First-principles data

formula & symmetry & functional & remark & result \\
\hline
Mg$_{2}$LaZnAs$_{3}$ & No. 194 & HSE06 & - & unit cell volume 345.4 Å³; number of atoms in the cell 14 \\
InGaPSb & R3m & PBE & - & unit cell volume (hexagonal axes) 340.9 Å³; number of formula units Z 3 \\
Ca$_{2}$Cu$_{2}$BiAs & No. 187 & HISS & - & cell volume (Z = 1) 136.0 Å³ \\
InAl$_{2}$As$_{3}$ & No. 156 & PBEsol & - & conventional cell volume 147.6 Å³; number of formula units Z 1; volume per atom 24.59 Å³ \\
V$_{2}$Ni$_{7}$ & No. 12 & PBEsol & doubtful: it relaxed to a cell whose proportions differ from the given one's by over 8% & volume of the unit cell (Z = 2) 197.6 Å³; volume per atom 10.98 Å³ \\
ScZrGe & No. 129 & PET-OMAD-S (machine-learned potential) & - & volume of the conventional unit cell (6 atoms) 120.7 Å³ \\
MnCo$_{3}$Pt$_{2}$Pd$_{2}$ & No. 47 & MACE-MPA-0 (machine-learned potential) & - & volume of the conventional unit cell 109.8 Å³; number of atoms in the cell 8; volume per atom 13.72 Å³ \\
K$_{2}$Na$_{2}$HfTe$_{4}$ & No. 21 & PET-OMat-S (machine-learned potential) & - & volume of the conventional unit cell 782.5 Å³; number of formula units Z 2 \\
Sc$_{2}$Al$_{3}$Ge$_{2}$ & No. 12 & SevenNet-0 (machine-learned potential) & - & cell volume 253.4 Å³; number of atoms in the cell 14 \\
TiIr$_{2}$ & No. 65 & r²SCAN & - & unit cell volume 174.9 Å³; number of formula units Z 4 \\
BeZnTe$_{2}$ & No. 115 & SevenNet-0+D3(BJ) (machine-learned potential) & - & volume of the conventional unit cell 99.01 Å³; number of atoms in the cell 4 \\
Na$_{4}$Zn$_{2}$SnGe & No. 38 & r²SCAN & - & conventional cell volume 395.4 Å³; number of formula units Z 2 \\
Au$_{2}$Zn$_{4}$Sn & No. 136 & r²SCAN & - & unit cell volume (Z = 2) 250.5 Å³ \\
SrLaON & No. 57 & r²SCAN & - & volume of the unit cell (Z = 4) 335.5 Å³; volume per atom 20.97 Å³ \\
LiSn2N3 & Cmc21 & r²SCAN & - & unit cell volume (24 atoms) 338.6 Å³; volume per atom 14.11 Å³ \\
KTiAs$_{2}$ & No. 194 & r²SCAN & - & unit-cell volume (Z = 2) 192.9 Å³ \\
Cu$_{2}$ZnPbTe$_{4}$ & No. 39 & r²SCAN & - & unit cell volume 948.0 Å³; number of formula units Z 4; volume per atom 29.62 Å³ \\
MoRh$_{2}$Cu & No. 139 & HSE06 & - & unit-cell volume 107.7 Å³; number of atoms in the cell 8 \\
NbPtAg$_{3}$Pd & No. 6 & PET-MAD-S 1.6 (machine-learned potential) & - & unit cell volume 99.66 Å³; number of atoms in the cell 6 \\
PrCrO4Cl & C2/m & r²SCAN & - & unit cell volume 497.0 Å³; number of formula units Z 4 \\
MnO$_7$SeW & P2$_1$/c, #14 & r2SCAN+U+rVV10 & - & volume of the conventional unit cell (40 atoms) 474.8 Å³ \\
Ba6HfO8 & Fm-3m & OFR2 & - & cell volume (60 atoms) 1211 Å³ \\
Cu$_{2}$Te (cuprous telluride) & No. 12 & r2SCAN+rVV10 & - & cell volume V 224.8 Å³; number of formula units Z 4; volume per atom 18.73 Å³ \\
Li3Au4Sn & Im-3m & PBEsol & - & unit cell volume 257.6 Å³; number of formula units Z 2 \\
Co$_{2}$Pt$_{3}$ & No. 164 & r²SCAN & - & conventional cell volume 69.45 Å³; number of formula units Z 1 \\
Ca$_{16}$La$_{7}$BeSb$_{8}$O$_{48}$ & No. 1 & r2SCANh & - & unit cell volume 1093 Å³; number of formula units Z 1; volume per atom 13.66 Å³ \\
Fr$_{2}$HfCl$_{6}$ & No. 225 & r²SCAN & - & unit cell volume 1209 Å³; number of atoms in the cell 36 \\
M'-type yttrium tantalate & - & PET-OMat-S (machine-learned potential) & - & cell volume V (Z = 2) 151.3 Å³; volume per atom 12.61 Å³ \\
TiNb$_{3}$C$_{4}$ & No. 25 & vdW-DF3-opt1 & - & unit-cell volume 93.85 Å³; number of formula units Z 1; volume per atom 11.73 Å³ \\
CaGd$_{2}$Te$_{4}$ & No. 10 & r2SCAN+rVV10 & - & unit cell volume 243.1 Å³; number of atoms in the cell 7 \\
Sc2Sn3I8Br4 & P2 & r2SCAN+rVV10 & - & unit-cell volume (Z = 1) 655.3 Å³; volume per atom 38.55 Å³ \\
ScAgSn & No. 216 & PET-MAD-S 1.6 (machine-learned potential) & - & cell volume (Z = 4) 272.9 Å³ \\